Computed values

formula	space group	theory	result
SrGaB2S2O4	P-1	HSE06	volume of the unit cell (10 atoms) 138.1 Å³
PdIrF8	Imm2	PBE	cell volume V (Z = 2) 288.2 Å³
delta′-NbN	P63/mmc	AM05	conventional cell volume (Z = 2) 41.63 Å³
KSiN5O2	P21/c	MACE-MPA-0 (machine-learned potential)	volume of the conventional unit cell 549.5 Å³; number of formula units Z 4
TiSn	P-6m2	PET-OMAD-S (machine-learned potential)	volume of the unit cell 55.95 Å³; number of formula units Z 1
ZrCuSn	P63mc	r2SCAN+rVV10	cell volume V 111.3 Å³; number of atoms in the cell 6
HfTa2S5Se	P3m1	r2SCAN+D3(BJ)	unit-cell volume 186.7 Å³; number of formula units Z 1
Tb2CTe	P63/mmc	r2SCAN	cell volume V 181.5 Å³; number of formula units Z 2; volume per atom 22.69 Å³
In3GaP4	R3m	PBEsol	volume of the unit cell (hexagonal axes) 578.2 Å³; number of formula units Z 3; volume per atom 24.09 Å³
La2PSe	R-3m	PBEsol	volume of the conventional unit cell (hexagonal axes, 12 atoms) 324.2 Å³
Cu2CdBS3Br	Pmn21	HSE06	conventional cell volume (Z = 2) 309.0 Å³; volume per atom 19.31 Å³
Ni2Se3	R-3	r2SCAN	unit-cell volume (hexagonal axes) 521.5 Å³; number of formula units Z 6